First-principles data

Crystal  Symmetry  Method  Result
β-sodium tetrahydridoborate  #137  DFT (r2SCAN)  NLO coefficient d_powder 0.00 pm/V; d_max for E(2ω) ∥ E(ω) 0.00 pm/V
LaMg3Rh  #11  DFT (r2SCAN)  ε2 at 0.5 eV excluding the intraband (Drude) term 83; ε2 at 0.75 eV excluding the intraband (Drude) term 65; ε2 at 1 eV excluding the intraband (Drude) term 55; ε2 at 1.25 eV excluding the intraband (Drude) term 38; ε2 at 1.5 eV excluding the intraband (Drude) term 25; ε2 at 2 eV excluding the intraband (Drude) term 17
As3Cd2PSi2  #5  DFT (r2SCAN)  second-order elastic constant C44 45.9 GPa; second-order elastic constant C55 30.3 GPa; second-order elastic constant C66 49.9 GPa; second-order elastic constant C15 -16.4 GPa; second-order elastic constant C25 2.7 GPa; second-order elastic constant C35 9.1 GPa
AmMoO4  #15  r2SCAN+U  μ0M 1.05 T; spin polarization P at the Fermi energy 100 %